First-principles data

- Ba2PbI6 [Immm]: r2SCAN+rVV10 heat of formation -1.57 eV/atom
- Rb2SBr6 [Fm-3m]: r2SCAN+rVV10 net spin moment 0.00 μB/atom